Computed values

Gd2SCl4 [C2/c] by DFT-r2SCAN → elastic constant C46 5.8 GPa
Pd3NiZrHf2As4 [Pm] by HSE06 + spin-orbit coupling → intrinsic Seebeck coefficient at 300 K -8 uV/K, intrinsic Seebeck coefficient at 600 K 1 uV/K, intrinsic Seebeck coefficient at 900 K 5 uV/K
Cs6NpO6 [R-3] by DFT-r2SCAN → electron effective mass 1.50 m₀
KC3O4N3 [C2/m] by HSE06 + spin-orbit coupling → largest principal value of the undoped σ/τ tensor at 900 K 0.00041 ×10¹⁸ per Ω m s, undoped electrical conductivity normalised by relaxation time τ (second principal axis, 900 K) 0.00026 ×10¹⁸ per Ω m s, electrical conductivity divided by relaxation time (undoped, third-best conducting axis, 900 K) 0.00019 ×10¹⁸ per Ω m s
Sc6PoO12 [R-3] by r2SCAN shifted to the HSE06 gap → long-wavelength index of refraction 2.09, high-frequency dielectric constant 4.36, index of refraction n for 589 nm light 2.15, Δn(λ → ∞) 0.045, birefringence (λ = 589 nm) 0.048, Abbe value 22
InCuP4 [F222] by DFT-r2SCAN → bulk modulus B 67 GPa
Al2Pd8S [C2/m] by DFT-r2SCAN → absolute value of the nuclear quadrupole coupling constant of sulfur 1.64 MHz, maximum sulfur nuclear quadrupole resonance (NQR) frequency 0.828 MHz
CoMnHf2 [Fm-3m] by DFT-r2SCAN → bulk modulus B 163 GPa